Computed values

r2SCAN, for the best-conducting or the mean polarisation gives rock-salt silver monoxide (wavelength: 633, thickness: 10) a ħω_p of the lowest plasmon (most conductive polarisation or polarisation average) of 2.92 eV. r2SCAN, for the best-conducting or the mean polarisation gives InBi (indium monobismuthide) (P4/nmm) (remark: above a zero of ε1 at 0.53 eV that is too damped to count) a ħω_p of the lowest plasmon (most conductive polarisation or polarisation average) of 11.52 eV.